Compound; Symmetry; measured; Theory; Result
Pd15PtBi4; P4/mmm; -; r2SCAN; "energy above hull 15 meV/atom; cohesive energy 4.01 eV/atom; states at Fermi level 0.37 per eV per atom; unenhanced Sommerfeld coefficient 17.6 mJ/(mol K²); density 13 g/cm³; formation energy with spin-orbit coupling -0.146 eV/atom"
Ti2Co2In; Immm; -; r2SCAN; "energy above hull 202 meV/atom; cohesive energy 4.40 eV/atom; states at Fermi level 0.64 per eV per atom; unenhanced Sommerfeld coefficient 7.50 mJ/(mol K²); density 7.24 g/cm³"
HfZrSnN; P-6m2; -; r2SCAN; "energy above hull 97 meV/atom; cohesive energy 6.19 eV/atom; states at Fermi level 0.41 per eV per atom; unenhanced Sommerfeld coefficient 3.84 mJ/(mol K²); density 9.85 g/cm³; formation energy with spin-orbit coupling -1.160 eV/atom"
RuRhP; Pnma; -; r2SCAN; "energy above hull 88 meV/atom; cohesive energy 5.61 eV/atom; states at Fermi level 0.49 per eV per atom; unenhanced Sommerfeld coefficient 3.42 mJ/(mol K²); density 9.80 g/cm³"
Rh3Pd2Pt3; C2/m; -; r2SCAN; "energy above hull 41 meV/atom; cohesive energy 5.19 eV/atom; states at Fermi level 1.51 per eV per atom; unenhanced Sommerfeld coefficient 28.48 mJ/(mol K²); density 15.65 g/cm³; formation energy with spin-orbit coupling 0.003 eV/atom"
La3Cu4Si4; Immm; -; r2SCAN; "energy above hull 0.0 meV/atom; cohesive energy 4.84 eV/atom; states at Fermi level 0.39 per eV per atom; unenhanced Sommerfeld coefficient 10.2 mJ/(mol K²); density 6.09 g/cm³"
CsNa4Ag3F12; Im-3; -; r2SCAN; "energy above hull 10 meV/atom; cohesive energy 3.38 eV/atom; states at Fermi level 0.76 per eV per atom; unenhanced Sommerfeld coefficient 36.0 mJ/(mol K²); density 4.44 g/cm³"
ordered Hf0.5Ti1.5Sb; Pmc21; -; r2SCAN; "energy above hull 24 meV/atom; cohesive energy 4.80 eV/atom; states at Fermi level 0.68 per eV per atom; unenhanced Sommerfeld coefficient 4.80 mJ/(mol K²); density 8.03 g/cm³; formation energy with spin-orbit coupling -0.544 eV/atom"
ScAu4In; C2/m; -; r2SCAN; "energy above hull 19 meV/atom; cohesive energy 3.89 eV/atom; states at Fermi level 0.32 per eV per atom; unenhanced Sommerfeld coefficient 4.56 mJ/(mol K²); density 14.02 g/cm³; formation energy with spin-orbit coupling -0.545 eV/atom"
BiRh2Se2; P21/m; -; r2SCAN; "energy above hull 115 meV/atom; cohesive energy 3.99 eV/atom; states at Fermi level 0.50 per eV per atom; unenhanced Sommerfeld coefficient 5.85 mJ/(mol K²); density 8.99 g/cm³; formation energy with spin-orbit coupling -0.328 eV/atom"
LaAg2In3; C2/m; -; r2SCAN; "energy above hull 57 meV/atom; cohesive energy 3.15 eV/atom; states at Fermi level 0.40 per eV per atom; unenhanced Sommerfeld coefficient 5.70 mJ/(mol K²); density 7.96 g/cm³"
BaAgZn2; Cmcm; -; r2SCAN; "energy above hull 74 meV/atom; cohesive energy 2.16 eV/atom; states at Fermi level 0.50 per eV per atom; unenhanced Sommerfeld coefficient 4.68 mJ/(mol K²); density 6.22 g/cm³"
La3Rh2Cu2Si4; Immm; -; r2SCAN; "energy above hull 0.0 meV/atom; cohesive energy 5.35 eV/atom; states at Fermi level 0.54 per eV per atom; unenhanced Sommerfeld coefficient 14.0 mJ/(mol K²); density 6.70 g/cm³"
YPd2Ga2; P4/nmm; -; r2SCAN; "energy above hull 19 meV/atom; cohesive energy 4.44 eV/atom; states at Fermi level 0.62 per eV per atom; unenhanced Sommerfeld coefficient 7.30 mJ/(mol K²); density 7.99 g/cm³"
ordered Sr0.5Ca0.5Ir2; F-43m; -; r2SCAN; "energy above hull 48 meV/atom; cohesive energy 5.81 eV/atom; states at Fermi level 0.61 per eV per atom; unenhanced Sommerfeld coefficient 4.35 mJ/(mol K²); density 13.47 g/cm³; formation energy with spin-orbit coupling -0.421 eV/atom"
CeScI4; P2/m; -; r2SCAN+rVV10; "energy above hull 62 meV/atom; cohesive energy 3.78 eV/atom; states at Fermi level 0.56 per eV per atom; unenhanced Sommerfeld coefficient 7.86 mJ/(mol K²); density 5.14 g/cm³; formation energy with spin-orbit coupling -1.366 eV/atom"
Sc4Nb2N3S3; C2/c; -; r2SCAN; "energy above hull 121 meV/atom; cohesive energy 6.18 eV/atom; states at Fermi level 0.31 per eV per atom; unenhanced Sommerfeld coefficient 8.9 mJ/(mol K²); density 5.00 g/cm³"
YScPd; Pnma; -; r2SCAN; "energy above hull 0.0 meV/atom; cohesive energy 4.74 eV/atom; states at Fermi level 1.06 per eV per atom; unenhanced Sommerfeld coefficient 7.47 mJ/(mol K²); density 5.81 g/cm³"
LaZnGa4; Cmcm; -; r2SCAN; "energy above hull 107 meV/atom; cohesive energy 3.18 eV/atom; states at Fermi level 0.34 per eV per atom; unenhanced Sommerfeld coefficient 4.80 mJ/(mol K²); density 6.79 g/cm³"
LaRhSn3; I4mm; -; r2SCAN; "energy above hull 6 meV/atom; cohesive energy 4.53 eV/atom; states at Fermi level 0.34 per eV per atom; unenhanced Sommerfeld coefficient 4.00 mJ/(mol K²); density 7.91 g/cm³; formation energy with spin-orbit coupling -0.701 eV/atom"
Ca3Rh4Ge4; Immm; -; r2SCAN; "energy above hull 54 meV/atom; cohesive energy 4.75 eV/atom; states at Fermi level 0.41 per eV per atom; unenhanced Sommerfeld coefficient 10.6 mJ/(mol K²); density 6.37 g/cm³"
Ca2Mg6Ge3; P-62m; -; r2SCAN; "energy above hull 119 meV/atom; cohesive energy 2.71 eV/atom; states at Fermi level 0.28 per eV per atom; unenhanced Sommerfeld coefficient 7.2 mJ/(mol K²); density 2.83 g/cm³"
Y3Cu4Zn4; Immm; -; r2SCAN; "energy above hull 50 meV/atom; cohesive energy 3.36 eV/atom; states at Fermi level 0.74 per eV per atom; unenhanced Sommerfeld coefficient 19.1 mJ/(mol K²); density 6.68 g/cm³"
Mg6PtAu5; Immm; -; r2SCAN; "energy above hull 7 meV/atom; cohesive energy 3.41 eV/atom; states at Fermi level 0.28 per eV per atom; unenhanced Sommerfeld coefficient 8.0 mJ/(mol K²); density 10.7 g/cm³; formation energy with spin-orbit coupling -0.650 eV/atom"
SrMgPd4Sb2; R-3m; -; r2SCAN; "energy above hull 75 meV/atom; cohesive energy 3.82 eV/atom; states at Fermi level 0.39 per eV per atom; unenhanced Sommerfeld coefficient 7.44 mJ/(mol K²); density 7.98 g/cm³; formation energy with spin-orbit coupling -0.686 eV/atom"
Y2ScAuN; P4/mmm; -; r2SCAN; "energy above hull 100 meV/atom; cohesive energy 5.29 eV/atom; states at Fermi level 0.44 per eV per atom; unenhanced Sommerfeld coefficient 5.15 mJ/(mol K²); density 7.25 g/cm³; formation energy with spin-orbit coupling -1.215 eV/atom"
LaAg7Al5; Imm2; -; r2SCAN; "energy above hull 0.0 meV/atom; cohesive energy 3.45 eV/atom; states at Fermi level 0.34 per eV per atom; unenhanced Sommerfeld coefficient 10.3 mJ/(mol K²); density 7.32 g/cm³"
Ti6MoBi2; P-62m; -; r2SCAN; "energy above hull 109 meV/atom; cohesive energy 4.34 eV/atom; states at Fermi level 0.75 per eV per atom; unenhanced Sommerfeld coefficient 15.93 mJ/(mol K²); density 7.73 g/cm³; formation energy with spin-orbit coupling -0.063 eV/atom"
BaPtRuO6; P312; -; r2SCAN; "energy above hull 30 meV/atom; cohesive energy 4.85 eV/atom; states at Fermi level 0.39 per eV per atom; unenhanced Sommerfeld coefficient 8.28 mJ/(mol K²); density 6.47 g/cm³; formation energy with spin-orbit coupling -1.417 eV/atom"
Hf3Co2Rh; Cmmm; -; r2SCAN; "energy above hull 18 meV/atom; cohesive energy 6.24 eV/atom; states at Fermi level 0.48 per eV per atom; unenhanced Sommerfeld coefficient 6.84 mJ/(mol K²); density 12.74 g/cm³; formation energy with spin-orbit coupling -0.582 eV/atom"
Fr2CrI6; Fm-3m; -; r2SCAN+U+rVV10; "energy above hull 46 meV/atom; states at Fermi level 0.99 per eV per atom; unenhanced Sommerfeld coefficient 21.06 mJ/(mol K²); density 5.63 g/cm³; formation energy with spin-orbit coupling -1.026 eV/atom"
KHg2; Imma; density = 7.95 g/cm³ (α, KHg2 type, orthorhombic), formation enthalpy = -18.5 kcal/mol, or -0.267 eV/atom (orthorhombic, 298 K); r2SCAN; "energy above hull 0.0 meV/atom; cohesive energy 0.89 eV/atom; states at Fermi level 0.54 per eV per atom; unenhanced Sommerfeld coefficient 3.81 mJ/(mol K²); density 7.67 g/cm³; formation energy with spin-orbit coupling -0.312 eV/atom"